r2SCAN run on Ra2InRuO6 (space group Fm-3m, No. 225) finished: ⟨V_Bader⟩(Ra) = 23.8 Å3, ⟨V_Bader⟩(In) = 11.2 Å3, ⟨V_Bader⟩(Ru) = 9.8 Å3, ⟨V_Bader⟩(O) = 12.5 Å3
r2SCAN with spin–orbit coupling run on Sr2Sc2O5 (space group C2/m, No. 12), electrons as charge carriers finished: thermopower S with 1e+18 carriers/cm³ at 300 K = -545 μV K⁻¹, thermopower S with 1e+19 carriers/cm³ at 300 K = -348 μV K⁻¹, thermopower S with 1e+20 carriers/cm³ at 300 K = -163 μV K⁻¹, thermopower S with 1e+21 carriers/cm³ at 300 K = -54 μV K⁻¹
HSE06 with spin–orbit coupling run on CdP4 (space group P21/c) finished: undoped Seebeck coefficient along the best-conducting direction at 600 K = 694 μV K⁻¹, undoped Seebeck coefficient along the best-conducting direction at 900 K = 517 μV K⁻¹, thermoelectric power of the undoped crystal along its second-best conducting axis at 600 K = -487 μV K⁻¹, thermoelectric power of the undoped crystal along its second-best conducting axis at 900 K = -318 μV K⁻¹, thermopower S at 600 K (undoped, direction of third-highest electrical conductivity) = 285 μV K⁻¹, thermopower S at 900 K (undoped, direction of third-highest electrical conductivity) = 180 μV K⁻¹
r2SCAN run on Fe3Pd (space group Fm-3m, No. 225) finished: mass density = 8.82 g/cc, energy relative to competing phases = 84 meV atom⁻¹, cohesion energy = 4.51 eV atom⁻¹, D(E_F) = 0.61 per eV per atom
r2SCAN+U run on huntite-type LaFe3(BO3)4, (01-12) surface plane, a half-occupied layer of O termination above FeB, a half-occupied layer of O and O finished: offset of occupied surface levels above the VB edge = 0.37 eV, depth of empty surface states below the conduction band minimum = 0.43 eV, average surface stress (f_xx + f_yy)/2 (positive in tension) = 1.6 N/m
PBEsol run on B3 MgSe finished: E_f = -1.21 eV atom⁻¹; vs experiment: MgSe (rocksalt, Fm-3m): formation enthalpy -272.3 kJ/mol, or -1.411 eV/atom (298 K)
HSE06 run on YHfIrZn (space group F-43m, No. 216) finished: calculated band gap = 0.00 eV
PBEsol+D3 run on CeAg2Ga (space group Fm-3m, No. 225) finished: electronic density of states near the Fermi level (within about 0.2 eV) = 1.773 states/eV per atom, mean carrier speed at the Fermi energy = 1.570 10⁵ m/s, electron spin polarization in an energy window around E_F = 56.99 %, largest single-site spin moment (m_max) = 0.422 Bohr magnetons
r2SCAN run on CuAuO2 (space group I4122, No. 98) finished: Cu-site V_zz = 3.13 ×10²¹ V/m², asymmetry parameter of the electric field gradient at Cu = 0.21, abs(C_Q) for Cu = 16.7 MHz, position of the highest-frequency peak in the copper NQR spectrum = 8.39 MHz, O-site V_zz = -5.23 ×10²¹ V/m², asymmetry parameter of the electric field gradient at O = 0.55
r2SCAN+U run on Mn4O7F (space group Pc) finished: μ_0M_s = 1.31 T, spin polarization at the Fermi level = 100 %
r2SCAN+rVV10 run on Gd4Sb3 (space group I-43d) finished: bulk modulus = 69 GPa
r2SCAN+U run on PdCrSbO6 (space group P42nm, No. 102) finished: E_hull = 7 meV atom⁻¹, mass density = 6.47 g/cc, DFT+SOC formation energy = -1.504 eV atom⁻¹
r2SCAN run on Sr2Au3Ga4Sb (space group P-4m2, No. 115) finished: unscreened plasma frequency = 4.27 eV, root mean square (RMS) electron velocity on the Fermi surface = 6.85 ×10⁵ m/s, ρ_0λ product = 19.6 ×10⁻¹⁶ Ω m², smallest principal plasma frequency = 2.58 eV, ω_p,max = 4.90 eV, product of bulk resistivity and mean free path (ρ_0λ) along the optimal axis = 15.1 ×10⁻¹⁶ Ω m²
r2SCAN with spin–orbit coupling run on LiSiBO4 (space group I-4, No. 82), electrons as charge carriers finished: peak τ-scaled power factor σS²/τ at 300 K = 3.1 ×10¹⁰ W/(m K² s), peak τ-scaled power factor σS²/τ at 600 K = 8.7 ×10¹⁰ W/(m K² s), peak τ-scaled power factor σS²/τ at 900 K = 16 ×10¹⁰ W/(m K² s)
SG4 run on Ba2Al4Si3Sn (space group P-4m2, No. 115) finished: E_f = -0.28 eV atom⁻¹
r2SCAN run on Ca8In2Si (space group Immm) finished: net magnetic moment μ = 0.14 μB/atom
r2SCAN run on HfZrAs (space group Pnma, No. 62) finished: mean atoms-in-molecules (AIM) charge on Hf = 0.69 e, mean atoms-in-molecules (AIM) charge on Zr = 1.14 e, mean atoms-in-molecules (AIM) charge on As = -1.83 e
PET-OMAD-S (machine-learned potential) run on ordered Hf0.25Zr0.75P (space group Pm-3m, No. 221) finished: G_VRH = 61.34 GPa, Hill-averaged Young's modulus = 161.0 GPa, elastic stiffness constant C11 = 342.1 GPa, elastic stiffness constant C12 = 43.68 GPa, elastic stiffness constant C44 = 30.49 GPa, Poisson's ratio (Voigt–Reuss–Hill average) = 0.312
r2SCAN+rVV10 shifted to the HSE06 gap run on C18H18O4 (space group P-1, No. 2) finished: energy at which direct absorption first reaches 1 per micrometre = 4.03 eV, calculated optical absorption onset relative to E_g = 0.13 eV, energy at which direct absorption first reaches 10 per micrometre = 4.03 eV, direct optical absorption coefficient α at λ = 589 nm = 0.00 per μm, maximum theoretical PV efficiency for a 0.5-micrometer-thick absorber (direct absorption only) = 0.0 %
HSE06 with spin–orbit coupling run on CsAlH4 (space group Pnma, No. 62), mobile holes (h⁺) (remark: The holes are so heavy that they may hop rather than move in bands, which the calculation assumes) finished: peak τ-scaled power factor σS²/τ at 300 K = 17 ×10¹⁰ W/(m K² s), peak τ-scaled power factor σS²/τ at 600 K = 18 ×10¹⁰ W/(m K² s), peak τ-scaled power factor σS²/τ at 900 K = 18 ×10¹⁰ W/(m K² s)
r2SCAN run on ScPd6Sb (space group P4/mmm, No. 123) finished: plasma energy ħω_p = 3.3 eV, rms Fermi velocity √⟨v_F²⟩ = 0.45 ×10⁶ m/s, total density of states at E_F (spin up + spin down) = 0.31 per eV per atom, λ = 0.35, λ_tr = 0.34, energy below which phonons contribute 50% of the transport coupling constant λ_tr = 10 meV
r2SCAN run on Rh3Co (space group Pm-3m, No. 221), +1.5% [110] uniaxial strain finished: electronic density of states near the Fermi level (within about 0.2 eV) = 1.034 states/eV per atom, mean carrier speed at the Fermi energy = 3.995 10⁵ m/s, electron spin polarization in an energy window around E_F = -35.51 %, largest single-site spin moment (m_max) = 2.247 Bohr magnetons
r2SCAN+rVV10 run on amorphous Nb51Ta37La12 oxide (remark: a learned potential made the glass) finished: ρ = 5.714 g/cc, Young's modulus E = 71.780 GPa, average coordination number of the cations = 5.800, average distance between bonded atoms = 2.043 angstrom, ΔE_f = -3.025 eV atom⁻¹
r2SCAN+rVV10 with HSE06 band edges run on tetragonal InGaP2 (001) [zincblende (100)]/cubic MnSe (100) interface finished: valence band offset ΔE_v (positive if lower in MnSe) = 0.19 eV, conduction band offset ΔE_c (positive if lower in MnSe) = -0.22 eV
r2SCAN run on CoNi5 (space group P4/mmm, No. 123) finished: electronic density of states near the Fermi level (within about 0.2 eV) = 1.064 states/eV per atom, electron spin polarization in an energy window around E_F = -75.72 %, largest single-site spin moment (m_max) = 1.983 Bohr magnetons
r2SCAN+U run on MnSn(PO4)2 (space group P21/m), at 600 K finished: lattice contribution to the thermal conductivity = 2.6 W/m-K, lattice thermal conductivity κ_pure of isotopically pure material = 2.6 W/m-K, phonon thermal conductivity for a grain size of 100 nm = 2.1 W/m-K, lattice component of thermal diffusivity = 0.91 mm²/s, constant-volume heat capacity = 2.91 MJ/(m³ K), C_v-weighted anharmonic phonon linewidth as % of frequency = 3.8
r2SCAN+SOC run on Pt5Al (space group C2/m), (110) surface, 10.9 Å film finished: electronic density of states near the Fermi level (within about 0.2 eV) = 0.845 states/eV per atom
PBEsol run on La3Pt4Zn4 (space group C2/m, No. 12), neutral lanthanum vacancy (12-fold site), 33-atom supercell, referenced to the pure elements finished: formation enthalpy = 3.34 eV
r2SCAN with spin–orbit coupling run on NaDyS2 (space group R-3m, No. 166), mobile holes (h⁺) finished: thermopower S with 1e+18 carriers/cm³ at 300 K = 528 μV K⁻¹, thermopower S with 1e+19 carriers/cm³ at 300 K = 336 μV K⁻¹, thermopower S with 1e+20 carriers/cm³ at 300 K = 184 μV K⁻¹, thermopower S with 1e+21 carriers/cm³ at 300 K = 90 μV K⁻¹
r2SCAN run on Ba2Zr3RuF20 (space group P1, No. 1) finished: average volume per atom = 15.3 Å3/atom
r2SCAN+rVV10 run on PdPS (space group Pbcn, No. 60) finished: effective hole mass parallel to a = 0.98 m_0, effective mass of holes in the b direction = 4.5 m_0, hole effective mass along the c axis = 4.5 m_0
r2SCAN run on BaMnIrP2 (space group I-4m2, No. 119) finished: net magnetic moment μ = 0.00 μB/atom